crystal, space group, functional, remark, result
SrCa2Zn2P4, No. 12, PBEsol, -, cell volume (Z = 2) 370.0 Å³
La12Ni23Rh36Bi, No. 187, r2SCAN, -, cell volume 1167 Å³; number of formula units Z 1
ZrNb2C2, No. 166, r2SCAN, -, volume of the unit cell (hexagonal axes) 205.7 Å³; number of atoms in the cell 15; volume per atom 13.71 Å³
Sc8Ir4ZnIn, No. 12, r2SCAN, -, unit cell volume (28 atoms) 547.6 Å³
NaCdInI2Br2, No. 62, r2SCAN, -, unit cell volume (Z = 4) 938.0 Å³
Sr2SiO4, No. 139, PBEsol, -, volume of the unit cell (14 atoms) 166.2 Å³
La3LuO6, No. 156, r2SCAN, -, unit cell volume (10 atoms) 155.0 Å³
Li2LaCd, No. 225, r2SCAN, -, conventional cell volume (16 atoms) 372.6 Å³
Ti2Si2O7, No. 12, r2SCANh, -, unit cell volume 241.3 Å³; number of atoms in the cell 22; volume per atom 10.97 Å³
Fe2PtNi, Pmmm, PBEsol, -, cell volume 48.65 Å³; number of atoms in the cell 4
LiZrPdAl, No. 216, r2SCAN+rVV10, -, cell volume (16 atoms) 252.8 Å³; volume per atom 15.80 Å³
Ba3La4Bi6, No. 146, PBE, -, cell volume V (hexagonal axes) 1579 Å³; number of formula units Z 3
GdPdSn, No. 189, MACE-MPA-0 (machine-learned potential), -, unit-cell volume 204.7 Å³; number of formula units Z 3
La2AlCd, No. 123, LDA, -, unit cell volume (4 atoms) 106.5 Å³
LaAu2ZnAl, F222, optB88-vdW, doubtful: it relaxed to a cell whose proportions differ from the given one's by over 8%, unit cell volume 425.0 Å³; number of atoms in the cell 20; volume per atom 21.25 Å³
Sn2Si4C5Ge, P3m1, rev-vdW-DF2, -, unit-cell volume 167.9 Å³; number of atoms in the cell 12